Ba2RuH6 [Fm-3m, no. 225], (331) surface plane, top layer 2 H, then BaH
functional: r²SCAN
surface energy: 0.6 J/m2

CsBi2F7 [Cmmm, no. 65], (100) surface plane, 7.3 Å thick film
functional: GGA-PBEsol
surface energy: 0.3 J/m2

Bi4MgO8 [P-1, no. 2], (10-1) surface plane, top layer Bi, then O
functional: r²SCAN
surface energy: 0.3 J/m2

Ca5P8 [C2/m, no. 12], (010) surface plane, top layer Ca, then Ca and 2 P
functional: r²SCAN
surface energy: 0.7 J/m2

Cu6ZnFe2Si3S12 [I-4, no. 82], (105) surface plane
functional: r²SCAN
remark: may be polar
surface energy: 0.6 J/m2

ZnScZr2N2 [P63/mmc], (10-10) surface
functional: r²SCAN
surface energy: 1.4 J/m2

BaZnO2 [Pbca, no. 61], (021) surface plane
functional: r²SCAN+rVV10
surface energy: 0.8 J/m2

SrPt2SnAs [P21/m, no. 11], (010) surface plane, 4.5 Å thick film
functional: PET-OMAD-S (machine-learned potential)
surface energy: 0.7 J/m2

HfCoSi [I4/mmm, no. 139], (100) surface plane, 3.7 Å thick film
functional: GGA-PBEsol
surface energy: 2.6 J/m2

BiGaO4 [Cmmm, no. 65], (010) surface plane
functional: r²SCAN
surface energy: 0.7 J/m2

Tl3PS4 [Pnma, no. 62], (011) surface plane, top layer S, then S
functional: r²SCAN+rVV10
surface energy: 0.3 J/m2

SrIn2P2 [P63/mmc, no. 194], (20-21) surface plane
functional: r²SCAN+rVV10
remark: may be polar
surface energy: 0.9 J/m2

CaHfO3 [P42mc, no. 105], (110) surface plane
functional: r²SCAN
surface energy: 2.6 J/m2

Pd4Al3Ge [R3, no. 146], (10-11) surface plane
functional: r²SCAN
surface energy: 1.3 J/m2

Na(H3PO4)(HSO4) [P21], (101) surface, ending in Na over H
functional: r²SCAN+rVV10
surface energy: 0.3 J/m2

Na12Sr2Ca(CN2)9 [P-3m1, no. 164], (11-20) surface plane
functional: r²SCAN
remark: may be polar
surface energy: 0.8 J/m2

Sr2Zn3O5 [Amm2, no. 38], (120) surface plane
functional: r²SCAN
surface energy: 0.8 J/m2

Al2TiO5 [Cc], (010) surface
functional: r²SCAN
surface energy: 2.0 J/m2

LiCl [P63mc, no. 186], (20-21) surface plane
functional: r²SCAN
surface energy: 0.3 J/m2

Cu2GaAlS4 [I-4], (110) surface
functional: r²SCAN
surface energy: 0.6 J/m2

LaNiPdP2 [P4/nmm, no. 129], (112) surface plane, ISPIN = 1
functional: r²SCAN
surface energy: 1.1 J/m2

LaMoO4 [C2/c, no. 15], (010) surface plane, 5.7 Å thick film
functional: PET-OMat-S (machine-learned potential)
surface energy: 0.8 J/m2

CaCoNiGe2 [I-4m2], (100) surface, 7.9 Å film
functional: GGA-PBEsol
surface energy: 1.5 J/m2

Ni2CuSi [I4/mmm, no. 139], (100) surface plane, ISPIN = 1
functional: GGA-PBEsol
surface energy: 2.0 J/m2